Formula & Space group & Case & Functional & Remark & Result \\
\hline
LuCu$_6$O$_8$Br & Fm$\bar{3}$m & - & DFT-r2SCAN & - & lutetium electric field gradient (V$_{zz}$) 2.34 ×10²¹ V/m²; quadrupole asymmetry parameter for lutetium 0.55; absolute value of the nuclear quadrupole coupling constant of lutetium 198 MHz; highest pure quadrupole resonance frequency of lutetium 41.0 MHz; copper electric field gradient (V$_{zz}$) -6.73 ×10²¹ V/m²; quadrupole asymmetry parameter for copper 0.11 \\
In$_{0.4375}$Ga$_{0.5625}$As$_{0.1875}$P$_{0.8125}$/In$_{0.125}$Al$_{0.5}$Ga$_{0.375}$As interface grown on GaAs(001) & - & - & HSE06 + spin-orbit coupling & - & band offset CBM(second layer) − CBM(first layer) 0.255 eV; band offset VBM(first layer) − VBM(second layer) -0.142 eV; computed energy gap of the first layer 1.740 eV; computed energy gap of the second layer 1.853 eV \\
C$_{15}$H$_{13}$N$_3$ & P$\bar{1}$ & - & r²SCAN+rVV10 & - & conduction-band effective mass at 11° to the b direction 5.4 m_0; electron m* at 25° relative to [1$\bar{1}$1] 9.1 m_0; electron m* at 11° relative to [10$\bar{1}$] 13 m_0 \\
Y$_3$Mo deposited on amorphous SiO$_2$ & - & - & r²SCAN with HSE06 band edges & a learned potential made the glass; doubtful & p-type SBH 6.165 eV \\
SrMg$_2$PAs & P3m1 & - & DFT-r2SCAN & - & computed E$_{gap}$ 1.72 eV \\
manganese telluride & P6$_3$/mmc & (0001)-plane biaxial strain: +2% & DFT-HSE06 & - & total magnetic moment per atom 0.00 Bohr magnetons per atom \\
ordered Sn$_{0.875}$Ge$_{0.125}$O$_2$ & Immm & - & DFT-r2SCAN & - & most intense Raman peak 631 cm-1; area fraction of the most intense Raman line in per cent 58; scattering efficiency per unit path length and solid angle of the strongest Raman peak 48 ×10⁻⁹ per cm per sr; total Raman efficiency S$_{tot}$ 84 ×10⁻⁹ per cm per sr; average electronic dielectric constant 4.13 \\
Ru6ZnAl5 & Immm & - & DFT-r2SCAN & - & maximum ρλ over the transport axes 8.24 ×10⁻¹⁶ Ω m² \\
FeSeS & Pmn2$_1$ & - & r²SCAN + spin-orbit coupling & - & VB spin splitting 5 meV; conduction band spin-splitting energy 0.00 meV \\
La$_6$In$_2$CO (111) surface & Fm$\bar{3}$m & half a plane of O termination above La$_3$In & DFT-r2SCAN & - & surface energy σ 0.88 J m⁻² \\
La2Zn6Si3 & P-62m & - & DFT-r2SCAN & - & volume per atom 18.6 Å^3/atom \\
Ba2Gd(CO3)2F3 & Pbcn & - & DFT-r2SCAN & - & √⟨u²⟩ per Cartesian component for Ba at 298 K 0.090 Å; √⟨u²⟩ per Cartesian component for Gd at 298 K 0.080 Å; √⟨u²⟩ per Cartesian component for C at 298 K 0.089 Å; √⟨u²⟩ per Cartesian component for O at 298 K 0.110 Å; √⟨u²⟩ per Cartesian component for F at 298 K 0.111 Å \\